Simulation summary

With r²SCAN+rVV10, we obtain for CuC6H8O4·2H2O (P-1) a distance to the convex hull of 115 meV atom⁻¹, a cohesive energy Ec of 4.47 eV/atom and a crystallographic density Dx of 2.05 g cm⁻³.
Calculations on Bi2PoSe2 (R3m) with r²SCAN+rVV10 yield a distance to the convex hull of 0.0 meV atom⁻¹, a cohesive energy Ec of 2.95 eV/atom, a crystallographic density Dx of 8.33 g cm⁻³ and a formation energy with SOC of -0.267 eV/atom.
With r²SCAN+rVV10, we obtain for NbCsBr3Cl3 (R3m) a distance to the convex hull of 37 meV atom⁻¹, a cohesive energy Ec of 3.55 eV/atom and a crystallographic density Dx of 3.40 g cm⁻³.
With r²SCAN+rVV10, we obtain for AgCdInCl6 (P-31c) a distance to the convex hull of 5 meV atom⁻¹, a cohesive energy Ec of 2.94 eV/atom and a crystallographic density Dx of 4.15 g cm⁻³.